With r2SCAN meta-GGA, we obtain for MnScC2 (P4/nmm) a net moment of 0.00 μB/atom.
With DFT (PBEsol), we obtain for a slab model of the (11-20) surface of molybdenum diboride (MoB2) (ca. 11 Å thick, outermost molybdenum exchanged for chromium) a net moment of 0.18 μB/atom.
Calculations on Co2ScGe2 (I4/mmm) with r2SCAN meta-GGA yield a redness a* less yellowness b* of 7.
Calculations on manganese(II) tungstate (MnWO4) (F-43m) (double counting: following, kelvin: 600) with PBEsol+DMFT at 600 K, paramagnetic yield a gap of the paramagnet by DMFT of 4.4 eV, a paramagnet's largest lasting local moment along one axis by DMFT of 4.8 μB and a largest instantaneous local moment along one axis by DMFT of 4.82 μB.
Calculations on CdSr2P2 (Ibam) (with the lattice vectors of Sr2ZnP2) with HSE06 hybrid DFT yield a calculated smallest direct gap of 1.653 eV.
With BEEF-vdW, we obtain for strontium diazenide (SrN2) (I4/mmm) a density of 4.07 g/cm³ and a states at Fermi level of 0.53 per eV per atom.
Calculations on ScIn2N3 (P-3m1) with PET-OMAD-S (machine-learned potential) (remark: without LO-TO splitting) yield a top optical phonon of 567 cm-1.
With r2SCAN+rVV10, we obtain for Os2Y2I (P-6m2) (remark: the magnetic order is undecided) a net moment of 0.04 μB/atom.
With DFT-LDA, we obtain for a (11-20) slab of In4NAs3 (R3m) (6.1 Å thin film) a surface energy of 0.57 J/m2.
With DFT (PBE), we obtain for TiZrSr2O6 (I4/m) (compare: mixture) a volume in PBE of 13.16 Å³ per atom and a formation energy in PBE of -3.200 eV per atom.
Calculations on PtSiS (Pca21) (temperature: 300) with Boltzmann equation in PET-OMAD (on a structure that the potential relaxed and DFT didn't) yield a mean lattice thermal conductivity at 300 K by the Boltzmann equation in a learned potential of 40.00 W/(m K), a lattice thermal conductivity in its best direction at 300 K by the Boltzmann equation in a learned potential of 44.10 W/(m K), a lattice thermal conductivity in its worst direction at 300 K by the Boltzmann equation in a learned potential of 34.2 W/(m K), a ratio of the best direction's lattice thermal conductivity to the worst's at 300 K by the Boltzmann equation in a learned potential of 1.29, a mean lattice thermal conductivity with one isotope of each element at 300 K by the Boltzmann equation in a learned potential of 41.10 W/(m K) and a mean width of the phonons, as a share of their frequency, at 300 K by the Boltzmann equation in a learned potential of 0.2 %.
Calculations on ZnTe, doped with 10^18.3 cm⁻³ Li, grown at 1000 °C with anion share 1 with VASP (PBEsol with hybrid band edges) yield a log10 of the holes per cm³ of 18.19, a log10 of the solubility per cm³ of 21.08 and a supersaturation of -0.649 eV.